crystal	space group	system	theory	remark	result
As<sub>3</sub>GeSi<sub>2</sub>	C2/m, no. 12	missing germanium atom	r2SCAN+rVV10 with HSE06 band edges	further charges may be stable	(0/-1) acceptor level above the valence band 0.81 eV; (0/-1) acceptor level below the conduction band 0.44 eV; (-1/-2) double acceptor level above the valence band 1.12 eV; (-1/-2) double acceptor level below the conduction band 0.14 eV
bridgmanite (MgSiO3)	Pnma	O vacancy, site 8d at 0.2 0.55 0.7	DD-RSH-CAM	-	(-1/-2) double acceptor level above the valence band 8.21 eV; (-1/-2) double acceptor level below the conduction band 1.67 eV
AgAsGa<sub>2</sub>Se<sub>2</sub>	I-4m2, no. 119	missing selenium atom	r2SCAN+rVV10 with HSE06 band edges	-	(0/-1) acceptor level above the valence band 0.64 eV; (0/-1) acceptor level below the conduction band 0.28 eV
O<sub>4</sub>SnZn<sub>2</sub>	Cmmm, no. 65	hydrogen interstitial	r2SCAN with HSE06 band edges	-	(+1/0) donor level above the valence band 2.47 eV; (+1/0) donor level below the conduction band 0.01 eV
rutile SnO2	P42/mnm	In on Sn's site next to Zn on Sn's site	HSE06	-	(-2/-3) triple acceptor level above the valence band 1.93 eV; (-2/-3) triple acceptor level below the conduction band 0.91 eV
Ge<sub>4</sub>Lu<sub>6</sub>O<sub>17</sub>	P2/c, no. 13	chlorine at the oxygen position, at (x, y, z) = (0.49, 0.42, 0.61), Wyckoff 4g	HSE06	-	(+1/-1) transition level above the valence band 4.30 eV; (+1/-1) transition level below the conduction band 1.08 eV
BaGeO<sub>9</sub>Si<sub>3</sub>	P-6c2, no. 188	nitrogen at the oxygen position, 6k site at (0.41, 0.26, 0.25)	DD-RSH-CAM	-	(0/-1) acceptor level above the valence band 4.17 eV; (0/-1) acceptor level below the conduction band 4.27 eV
BeP<sub>4</sub>Si<sub>2</sub>Zn	I-4, no. 82	carbon at the phosphorus position	DD-RSH-CAM	-	(0/-1) acceptor level above the valence band 0.07 eV; (0/-1) acceptor level below the conduction band 1.94 eV
triclinic CaO<sub>5</sub>Si<sub>2</sub>	-	chlorine at the oxygen position, 2i Wyckoff site with reduced coordinates (0.07, 0.2, 0.39)	r2SCAN with HSE06 band edges	-	(+1/-1) transition level above the valence band 4.98 eV; (+1/-1) transition level below the conduction band 1.95 eV
Sc<sub>2</sub>Se<sub>3</sub>	C2/m, no. 12	missing scandium atom, 2d site at (0, 0.5, 0.5)	HSE06	-	(+1/-1) transition level above the valence band 0.29 eV; (+1/-1) transition level below the conduction band 1.11 eV; (-1/-3) transition level above the valence band 0.43 eV; (-1/-3) transition level below the conduction band 0.97 eV
CdZn4Te4Se	Imm2	Te vacancy, site 4d at 0 0.1 0.28	DD-RSH-CAM	-	(+2/0) transition level above the valence band 1.00 eV; (+2/0) transition level below the conduction band 1.49 eV; (0/-2) transition level above the valence band 1.95 eV; (0/-2) transition level below the conduction band 0.53 eV
rhombohedral F<sub>3</sub>Ga	-	oxygen at the fluorine position	r2SCAN with HSE06 band edges	-	(+1/0) donor level above the valence band 1.98 eV; (+1/0) donor level below the conduction band 5.77 eV; (0/-1) acceptor level above the valence band 4.74 eV; (0/-1) acceptor level below the conduction band 3.01 eV
CuNbO<sub>3</sub>	P2<sub>1</sub>/c, no. 14	native oxygen interstitial	r2SCAN with HSE06 band edges	further charges may be stable	(0/-1) acceptor level above the valence band 0.74 eV; (0/-1) acceptor level below the conduction band 1.08 eV; (-1/-2) double acceptor level above the valence band 1.12 eV; (-1/-2) double acceptor level below the conduction band 0.69 eV
CsDyS<sub>4</sub>	P4/nbm, no. 125	chlorine at the sulfur position	r2SCAN+rVV10 with HSE06 band edges	4f levels left out	(+1/0) donor level above the valence band 0.39 eV; (+1/0) donor level below the conduction band 1.60 eV; (0/-1) acceptor level above the valence band 0.57 eV; (0/-1) acceptor level below the conduction band 1.43 eV
Al<sub>5</sub>C<sub>3</sub>N	P6<sub>3</sub>/mmc, no. 194	nickel at the aluminum position, 4f (1/3, 2/3, z) with z = 0.05	r2SCAN with HSE06 band edges	-	(-2/-3) triple acceptor level above the valence band 2.15 eV; (-2/-3) triple acceptor level below the conduction band 0.17 eV
monoclinic ZrO2	P21/c	Cl on O's site next to a vacancy of O	HSE06	-	(0/-1) acceptor level above the valence band 5.00 eV; (0/-1) acceptor level below the conduction band 0.21 eV; (-1/-2) double acceptor level above the valence band 5.14 eV; (-1/-2) double acceptor level below the conduction band 0.07 eV